Simulation summary

CuMgP4O12 (C2/c) by r²SCAN => C44 70.8 GPa, C55 44.3 GPa, C66 46.8 GPa, C15 -0.9 GPa, C25 4.7 GPa, C35 9.8 GPa
Ba₃Ga₁₀GeO₂₀ (C2/m) by r²SCAN => C44 72.7 GPa, C55 63.9 GPa, C66 41.1 GPa, C15 3.5 GPa, C25 9.9 GPa, C35 -7.4 GPa
elpasolite Rb₂NaFeF₆ by r2SCAN+U => C11 88.6 GPa, C12 27.4 GPa, C44 27.0 GPa
cubic PbHfO3 (Pm-3m) by r²SCAN => C11 348 GPa, C12 94.3 GPa, C44 76.6 GPa
NiPt₅Se₁₂ (C2/m) by r2SCAN+rVV10 => C44 14.4 GPa, C55 14.2 GPa, C66 51.2 GPa, C15 6.1 GPa, C25 -6.0 GPa, C35 0.3 GPa
NiRh2F12 (P-1) by r2SCAN+U+rVV10 => C11 58.4 GPa, C12 18.1 GPa, C13 13.8 GPa, C22 73.0 GPa, C23 20.5 GPa, C33 48.5 GPa
AgV₄Te₈ (F4̄3m) by r2SCAN+rVV10 => C11 74.6 GPa, C12 40.4 GPa, C44 19.0 GPa
C₁₀H₁₂CuN₂O₈S₂ (P2₁/c) by r2SCAN+rVV10 => C44 11.7 GPa, C55 13.5 GPa, C66 6.7 GPa, C15 -6.4 GPa, C25 -0.5 GPa, C35 -14.6 GPa
Co₄Rh (I4/m) by r²SCAN => C11 317 GPa, C12 135 GPa, C13 179 GPa, C33 275 GPa, C44 148 GPa, C66 104 GPa
BaRh₂Cu (R3m) by r²SCAN => C11 201 GPa, C12 80.4 GPa, C13 18.9 GPa, C33 118 GPa, C44 9.1 GPa, C14 4.7 GPa
Ca₂Ir₂In₃ (C2/m) by r²SCAN => C46 2.0 GPa
Ag₃Zn₂Ga₃ (P1̄) by r²SCAN => C24 -19.5 GPa, C25 -5.2 GPa, C26 18.1 GPa, C34 -15.5 GPa, C35 16.2 GPa, C36 1.0 GPa
C13H10N2O4 (P-1) by r2SCAN+rVV10 => C24 -1.9 GPa, C25 0.4 GPa, C26 -0.9 GPa, C34 3.8 GPa, C35 -2.4 GPa, C36 -1.2 GPa
SrPtZn₂ (Pnma) by r²SCAN => C44 32.0 GPa, C55 21.6 GPa, C66 37.5 GPa
CaLaMg₂Ni (P4/mmm) by r²SCAN => C11 76.0 GPa, C12 12.4 GPa, C13 19.9 GPa, C33 113 GPa, C44 21.2 GPa, C66 12.9 GPa
La₄IrAu₂ (C2/m) by r²SCAN => C11 69.6 GPa, C12 43.2 GPa, C13 33.4 GPa, C22 67.2 GPa, C23 38.0 GPa, C33 62.5 GPa
Y₆BiP₃S₂ (C2/m) by r²SCAN => C44 81.8 GPa, C55 49.1 GPa, C66 43.8 GPa, C15 19.5 GPa, C25 -8.7 GPa, C35 -7.1 GPa
Co₃Ni₂Ir₃ (C2/m) by r²SCAN => C11 428 GPa, C12 125 GPa, C13 110 GPa, C22 402 GPa, C23 140 GPa, C33 406 GPa
ZrCu₂Zn (Fm3̄m) by r²SCAN => C11 178 GPa, C12 117 GPa, C44 68.7 GPa
Cu₂Ge₂AsP₃ (C2) by r²SCAN => C46 -11.4 GPa
Sc₅MgCu₆ (Immm) by r²SCAN => C11 148 GPa, C12 69.2 GPa, C13 51.7 GPa, C22 129 GPa, C23 68.0 GPa, C33 151 GPa
ScHfNiSi₂ (C2/m) by r²SCAN => C44 94.3 GPa, C55 95.6 GPa, C66 95.5 GPa, C15 4.1 GPa, C25 6.9 GPa, C35 10.2 GPa
Sr₅Ca₅Mg₂ (C2/m) by r²SCAN => C46 0.1 GPa
Y₂Ga₃Ge₂ (C2/m) by r²SCAN => C46 0.0 GPa